First-principles data

According to DFT (PBEsol), CsKAs2O4 (C2) has a S-wave velocity of the polycrystalline material of 1.628 km s⁻¹ and a θD from elastic constants of 199.2 K.

At the DFT (PBEsol) level, Ba2BiSbO2Te3 (No. 8) shows a S-wave velocity of the polycrystalline material of 1.773 km s⁻¹ and a θD from elastic constants of 191.2 K.

At the MACE-MPA-0 (machine-learned potential) level, the lanthanum aluminum indium oxide La4AlIn3O4 (No. 107) shows a S-wave velocity of the polycrystalline material of 1.847 km s⁻¹ and a θD from elastic constants of 215.5 K.

According to PET-OMAD-S (machine-learned potential), Ba4Ca4GaSn3 (P1) has a S-wave velocity of the polycrystalline material of 1.801 km s⁻¹ and a θD from elastic constants of 179.1 K.

According to DFT (PBEsol), CsSnTe2S (P1) has a S-wave velocity of the polycrystalline material of 1.180 km s⁻¹ and a θD from elastic constants of 117.6 K.

According to PET-OMat-S (machine-learned potential), Lu2HfIr3Co3In3 (No. 44) (remark: not the ground state) has a S-wave velocity of the polycrystalline material of 2.089 km s⁻¹ and a θD from elastic constants of 271.6 K.

At the DFT (PBEsol) level, ScInTeS5 (No. 1) shows a S-wave velocity of the polycrystalline material of 1.584 km s⁻¹ and a θD from elastic constants of 174.1 K.

According to PET-MAD-S 1.6+D3(BJ) (machine-learned potential), Sr4TeSe3 (No. 139) has a S-wave velocity of the polycrystalline material of 2.481 km s⁻¹ and a θD from elastic constants of 258.0 K.